Computed values

Crystal & Symmetry & System & Method & Result \\
\hline
Ti$_5$Co & P4/mmm & - & DFT (PBEsol) & transverse speed of sound in a polycrystal 3.074 km/s; elastic Debye temperature 413.8 K \\
Cs$_2$KGdI$_6$ & Fm-3m & - & HSE06 hybrid DFT & calculated band gap 4.11 eV \\
LiSc$_2$Te$_3$ & Immm & - & r²SCAN+rVV10 & colour CIELAB (L*) 62; colour CIELAB (a*) 0.00; colour CIELAB (b*) -8; colour CIELAB (C*) 8 \\
Mg4Bi2AsPO12 & Amm2 & at 3 GPa & DFT (PBEsol) & lowest optical phonon at the zone centre (negative if imaginary) -64.46 cm⁻¹; mean electronic relative permittivity 3.694; long-wavelength refractive index (mean over directions) 1.922 \\
Bi$_2$CuAlS$_5$ & Pmm2 & - & r²SCAN+rVV10 & volume 21.8 Å³ per atom \\
Y4N3S & R-3m & - & r2SCAN meta-GGA & permittivity at 633 nm (ε1) 1.3; permittivity at 633 nm (ε2) 0.42 \\
Ca3SnSe4 & Cmmm & - & HSE06 hybrid DFT & calculated least direct gap 2.41 eV; calculated band gap with spin-orbit coupling 2.37 eV; calculated least direct gap with spin-orbit coupling 2.37 eV \\
Ti$_4$Fe$_3$Pt & P4/mmm & - & r2SCAN meta-GGA & unscreened plasma energy of free electrons 4.50 eV; lowest plasmon 13.99 eV; sunlight absorbed by an opaque piece 43 %; daylight through a 10 nm film 25 %; width of hyperbolic range 0.00 eV; mean interband ε2 from 800 to 2500 nm 33 \\